Computed values

* P6_3/mmc MoTe2(0001) with a R-3m CuGaO2(01-12) overlayer: r²SCAN+rVV10 with HSE06 band edges valence band lineup (film measured from the substrate) -0.238 eV, conduction band lineup (film measured from the substrate) 0.993 eV
* P63/mmc AgCoO2(10-10) on Pm-3m BaSnO3(110): r²SCAN+rVV10 with HSE06 band edges valence band lineup (film measured from the substrate) 1.40 eV, conduction band lineup (film measured from the substrate) 1.61 eV
* P4mm BaTiO3(110) on I-42d CuInS2(110): r²SCAN+rVV10 with HSE06 band edges valence band lineup (film measured from the substrate) -2.31 eV, conduction band lineup (film measured from the substrate) -0.209 eV
* P2_1 Te2O5(100) with a F-43m InSb(111)A overlayer: r²SCAN+rVV10 with HSE06 band edges valence band lineup (film measured from the substrate) 1.84 eV, conduction band lineup (film measured from the substrate) -1.41 eV